Computed values

With DFT-r2SCAN, we obtain for Pt5ZnP (platinum zinc phosphide) (space group P4/mmm) a unit-cell volume (Z = 1) of 104.9 Å³.
With DFT-PBEsol, we obtain for Pt3Cd3Sn2 (space group Pm) a unit-cell volume of 153.5 Å³ and a number of formula units Z of 1.
With DFT-r2SCAN, we obtain for the Hf-Zr-Co compound HfZrCo (space group Fddd) a unit-cell volume (48 atoms) of 869.8 Å³.
With DFT (LDA), we obtain for the Ti-Ta-Mn compound TiTa2Mn (space group P4/mmm) a unit-cell volume of 59.80 Å³ and a number of atoms in the cell of 4.
Calculations on spinel lithium zinc niobate with PET-OMAD-S (machine-learned potential) yield a unit-cell volume of 307.4 Å³ and a number of atoms in the cell of 28.
With DFT-r2SCAN, we obtain for ScHfAl4 (space group F-43m) a unit-cell volume of 419.3 Å³ and a number of formula units Z of 4.
With DFT-PBEsol, we obtain for Co4Sb4Te3S (space group P1) a unit-cell volume of 232.7 Å³ and a number of formula units Z of 1.
With DFT-r2SCAN, we obtain for the Mg-Zr-Rh-Ga compound MgZrRhGa (space group F-43m) a unit-cell volume (16 atoms) of 271.8 Å³.
Calculations on Ca2Pb3As3O12Cl (space group P63/m) with HISS yield a unit-cell volume of 640.6 Å³ and a number of formula units Z of 2.
With AM05, we obtain for PbCdSSe (space group P4/mmm) a unit-cell volume of 97.01 Å³ and a number of atoms in the cell of 4.
With PET-MAD-S 1.6 (machine-learned potential), we obtain for Ge2STe (space group Cm) (remark: doubtful: it relaxed to a cell whose proportions differ from the given one's by over 8%) a unit-cell volume of 199.8 Å³ and a number of formula units Z of 2.
Calculations on LiPdAgSb (lithium palladium silver antimonide) (space group F-43m) with DFT-r2SCAN yield a unit-cell volume (Z = 4) of 274.1 Å³.
Calculations on CdMg7S6Te2 (space group P3m1) with PET-OMat-S (machine-learned potential) yield a unit-cell volume (16 atoms) of 415.9 Å³.
Calculations on InAl4Sb5 (indium aluminum antimonide) (space group I-4m2) with DFT (LDA) yield a unit-cell volume of 594.1 Å³ and a number of formula units Z of 2.
Calculations on the Pd-Al compound Pd7Al (space group I4/mmm) with SevenNet-l3i5 (machine-learned potential) yield a unit-cell volume (Z = 2) of 243.1 Å³.
Calculations on TlAs (space group Pm-3m) with SevenNet-0 (machine-learned potential) yield a unit-cell volume of 50.20 Å³ and a number of atoms in the cell of 2.
With DFT-PBEsol, we obtain for BaMgC4 (space group Cmmm) a unit-cell volume of 229.0 Å³, a number of atoms in the cell of 12 and a volume per atom of 19.08 Å³.
With WC, we obtain for Zn3Tl2Se6 (space group R3) a unit-cell volume (hexagonal axes) of 856.9 Å³ and a number of atoms in the cell of 33.
Calculations on the Zr-Co-Ni-Pd compound Zr2Co2NiPd (space group C2/m) with DFT-HSE06 yield a unit-cell volume (12 atoms) of 172.6 Å³.
With r2SCAN+D3(BJ), we obtain for Sn3TiS7Te (space group P3m1) a unit-cell volume of 277.9 Å³ and a number of atoms in the cell of 12.
With AM05, we obtain for BaSnZrTiO6 (space group P4mm) a unit-cell volume of 138.9 Å³ and a number of formula units Z of 1.
Calculations on MgZn2P2 (magnesium zinc phosphide) (space group I-42d) with r2SCAN+rVV10 yield a unit-cell volume (20 atoms) of 372.2 Å³.
Calculations on Sc2CS (space group P6_3/mmc) with r2SCAN+rVV10 yield a unit-cell volume (Z = 2) of 121.9 Å³.
With rSCAN, we obtain for the Ba-Ag-Au compound Ba2AgAu (space group P3m1) a unit-cell volume of 177.7 Å³ and a number of formula units Z of 1.